Calculated properties

Task: estimate the DFT-PBEsol result for Hf4GaO8 in F-43m.
Answer: volume of the conventional unit cell (Z = 4) 770.4 Å³ and volume per atom 14.82 Å³

Task: estimate the r²SCAN+rVV10 result for RbSbO2 in C2/c.
Answer: volume of the conventional unit cell 322.9 Å³, number of formula units Z 4 and volume per atom 20.18 Å³

Task: estimate the DFT (r2SCAN) result for Li4BaCu3 in P-62m.
Answer: volume of the conventional unit cell (Z = 1) 171.4 Å³ and volume per atom 21.42 Å³

Q: What does GFN1-xTB (tight binding) give for Al2PAs in P-4m2?
A: The volume of the conventional unit cell (4 atoms) is 85.80 Å³.

Q: What does DFT-PBE give for MoAl2 in I41/amd?
A: The volume of the conventional unit cell is 365.9 Å³ and the number of formula units Z is 8.

Q: What does PET-OMAD-S (machine-learned potential) give for CuInSn2P4 in I-4?
A: The volume of the conventional unit cell (Z = 2) is 369.0 Å³ and the volume per atom is 23.06 Å³.

Task: estimate the DFT (r2SCAN) result for Nb3Cu in P4/nmm.
Answer: volume of the conventional unit cell 132.5 Å³ and number of atoms in the cell 8

Task: estimate the DFT (r2SCAN) result for SrCa3Ag6Ge2 in R3m.
Answer: volume of the conventional unit cell (hexagonal axes) 813.8 Å³ and number of atoms in the cell 36